{"compound": "VWS2Se2", "space_group": "P-3m1", "method": "rVV10", "remark": "another spin order may be lower", "total spin moment per formula unit [μB]": 0.84}
{"compound": "Mg2ZrN2", "space_group": "P-3m1", "method": "r²SCAN+rVV10", "total spin moment per formula unit [μB]": 0.00}
{"compound": "MnPdTi2O6", "space_group": "R3", "method": "DFT-PBEsol", "remark": "doubtful; another spin order may be lower", "total spin moment per formula unit [μB]": 3.0}
{"compound": "MgGa2", "space_group": "P63/mmc", "method": "rev-vdW-DF2", "total spin moment per formula unit [μB]": 0.00}
{"compound": "Hf2ZrTiWC5", "space_group": "P63mc", "method": "DFT (r2SCAN)", "total spin moment per formula unit [μB]": 0.00}
{"compound": "Cu3PSe4", "space_group": "P-43m", "method": "DFT (r2SCAN)", "total spin moment per formula unit [μB]": 0.00}
{"compound": "MnSnNi6", "space_group": "P4/mmm", "method": "WC", "remark": "another spin order may be lower", "total spin moment per formula unit [μB]": 4.77}
{"compound": "CsMnCrF6", "space_group": "P4122", "method": "r²SCAN+U", "total spin moment per formula unit [μB]": 0.00}